Computed values

Compound  Space group  Case  Method  Remark  Formation energy with the Fermi level at midgap [eV]
KScO2  R-3m  Sc on K's site, in the growth that favours it most  r²SCAN with HSE06 band edges  -  0.57
zinc-blende gallium arsenide  -  Cd_{Ga}, at the allowed chemical potentials that minimize its formation energy  r²SCAN with HSE06 band edges  -  0.33
Rb2Bi2Se3O9F2  Cm, no. 8  V_{F}, at the allowed chemical potentials that minimize its formation energy  r²SCAN with HSE06 band edges  further charges may be stable  0.92
Ge3As2Se6  R-3m  Se vacancy, site 6c at 0 0 0.19, in the growth that favours it most  r²SCAN+rVV10 with HSE06 band edges  further charges may be stable  0.39
tetragonal BTO  P4mm, no. 99  K_{Ba}, at the allowed chemical potentials that minimize its formation energy  r²SCAN with HSE06 band edges  further charges may be stable; By its imaginary polar vibration the perfect crystal would distort at 0 K, and these numbers are for the undistorted form  0.08
SrGa2O4 (strontium gallate)  P21/c, no. 14  Tb_{Sr}, Wyckoff site 4e at 0.46, 0.74, 0.15, growth conditions giving the lowest defect formation energy  r²SCAN with HSE06 band edges  -  -0.46
AlCdSbS  R3m, no. 160  Si_{Al}, at the allowed chemical potentials that minimize its formation energy  r²SCAN+rVV10 with HSE06 band edges  -  0.72
SnBeAg2S4  I-4, no. 82  V_{S}, at the allowed chemical potentials that minimize its formation energy  r²SCAN with HSE06 band edges  -  1.36
LaSb3O9  Cmcm  La vacancy, in the growth that favours it most  r²SCAN with HSE06 band edges  -  4.79
AlInCu2Se4  I-4, no. 82  Mg_{In}, at the allowed chemical potentials that minimize its formation energy  r²SCAN with HSE06 band edges  -  0.13
orthorhombic BiSbSe3  -  N_{Se}, 4c position, (x, y, z) = (0.21, 0.25, 0.3), growth chemical potentials minimizing the defect's E_form  r²SCAN+rVV10 with HSE06 band edges  -  2.71
Sr2P6O17  P21  interstitial H, in the growth that favours it most  r²SCAN with HSE06 band edges  -  1.33